Simulation summary

With vdW-DF-cx, we obtain for CsRb2InBr2Cl2 (space group P2/m) (remark: doubtful: the cell and its end members may not have kept one structure) an energy of mixing from CsRb2InBr4 and CsRb2InCl4 in the P2/m structure of 14.59 meV/atom.